Compound  Symmetry  Functional  ρ$_a$(300 K) [μΩ-cm]  Resistivity parallel to c at room temperature [μΩ-cm]
GeOsSc  P$\bar{6}$2m, no. 189  r2SCAN meta-GGA  600  34
Au$_2$In$_3$RhY$_3$  P$\bar{6}$2m, no. 189  PBEsol with spin–orbit coupling  91  33
EuCu4P3  P4/mmm, tetragonal  DFT (PBEsol)  16  17
CaZn2Al2  I4/mmm  r2SCAN meta-GGA  7.9  10